{"compound": "Pu2C3-type yttrium sesquicarbide", "method": "r2SCAN+rVV10", "interfacial adhesion work W_adh with Mg(0001) at the r²SCAN+rVV10 level [J m⁻²]": 1.40, "wetting ratio with the magnesium (0001) surface calculated using r2SCAN with the rVV10 van der Waals correction": 0.99}